Computed values

Crystal, Space group, Functional, Result
delta-Al3Ni2, -, PET-OMat-S (machine-learned potential), cell volume V (5 atoms) 69.02 Å³; volume per atom 13.80 Å³
marcasite-type RuN2, -, r2SCAN, cell volume V 53.86 Å³; number of atoms in the cell 6
Lu2Mo2O7, "I41/a, #88", r2SCAN+U, cell volume V (Z = 4) 530.6 Å³
CaIn2Se4, "Fd-3m, #227", r2SCAN+D3(BJ)-ATM, cell volume V (Z = 8) 1579 Å³